1. Cd2ZnTe3 (Cmc21, No. 36): HSE computed band gap 1.69 eV
2. amorphous Y-Zr-Si-O (cation ratio Y:Zr:Si = 70:19:11): r2SCAN with HSE06's shift (remark: a learned potential made the glass) computed Tauc gap 5.497 eV, refractive index at 633 nm 2.001
3. cesium manganese iodide (P63/mmc, No. 194): HSE computed band gap 3.87 eV
4. ordered ScSe0.5Te0.5 (C2/m, No. 12): GGA-PBEsol volume 22.0 Å³/atom